[Stillinger-Weber (force field)] ordered CdS₀.₅Se₀.₅ (space group P-4m2, tetragonal), [001] axis strained uniaxially by +1%: average volume per atom = 26.3 Å³ per atom
[r²SCAN+rVV10] Ta₃Au₇Cd₆ (space group P4/mmm, tetragonal): average volume per atom = 18.3 Å³ per atom
[r²SCAN] LiBaP (space group P6₃/mmc, hexagonal): average volume per atom = 25.7 Å³ per atom
[GGA-PBE] ZrNbB₂ (space group Amm2, orthorhombic): average volume per atom = 12.5 Å³ per atom
[r²SCAN] YAgGe (space group P-62m, hexagonal): average volume per atom = 20.6 Å³ per atom
[GGA-PBE] TiVO₂ (space group R-3m, rhombohedral): average volume per atom = 9.8 Å³ per atom
[r²SCAN] TlZrF6 (space group R-3): average volume per atom = 17.7 Å³ per atom
[r²SCAN] Li₆TiSi₂O₉ (space group Cmc2₁, orthorhombic): average volume per atom = 10.1 Å³ per atom